Calculated properties

| Crystal | Symmetry | Functional | Remark | Result |
|---|---|---|---|---|
| Al₂SiSe | I4̄2d, No. 122 | r2SCAN | - | cell volume 374.9 Å³; number of atoms in the cell 16 |
| MgZn3Se4 | R3m | vdW-DF-cx+U | - | cell volume (hexagonal axes) 557.7 Å³; number of atoms in the cell 24 |
| GaIn₂As₃ | I4̄m2, No. 119 | PET-OMat-S (machine-learned potential) | - | cell volume (Z = 2) 331.9 Å³ |
| CuCaSe₂ | P4/mmm, No. 123 | PBE | - | cell volume 94.09 Å³; number of formula units Z 1 |
| CuAg₂AsSe₄ | I4̄2m, No. 121 | r2SCAN+rVV10 | - | cell volume 382.9 Å³; number of formula units Z 2 |
| vysotskite (palladium(II) sulfide) | P4₂/m, No. 84 | PBEsol | - | cell volume (16 atoms) 269.9 Å³ |
| bromargyrite (silver(I) bromide) | - | PBEsol | - | cell volume (8 atoms) 182.2 Å³ |
| gamma-lead tetragermanate | - | r2SCAN+rVV10 | - | cell volume 353.0 Å³; number of atoms in the cell 28 |
| MgMn2Cl6 | C2/m | rVV10 | not the ground state | cell volume 408.4 Å³; number of formula units Z 2 |
| ZnMgO₂ | I4̄2d, No. 122 | PBEsol | - | cell volume 189.6 Å³; number of formula units Z 4 |
| In2PN | P-4m2 | PBEsol | - | cell volume (4 atoms) 80.08 Å³ |
| Al₂PtCo₂La | Cccm, No. 66 | PBEsol | - | cell volume (24 atoms) 382.9 Å³ |